First-principles data

1. TiN gate on the HfO2/SiO2 dielectric bilayer (2.1 nm/0.7 nm) with 3 O-plane and 4 contact-plane sites unoccupied and a cap plane containing 1 aluminum and 2 zirconium atoms: PBEsol interface line-up with HSE06 oxide band edges effective work function (EWF) 4.51 eV